Computed values

r2SCAN meta-GGA run on LiAgIn2Te4 (I-4) finished: net moment = 0.00 μB per formula unit
HSE06+D3(BJ) run on VS2 (R3m) (remark: other calculations of this phase find no net moment) finished: net moment = 1.00 μB per formula unit